Simulation summary

Calculations on PdAl3 (Pnma) with DFT-r2SCAN yield a states at the Fermi level of 0.24 per eV per atom.
Calculations on TiMnRhPb (F-43m) with PET-OMat-S (machine-learned potential) yield an energy of formation of -0.08 eV per atom.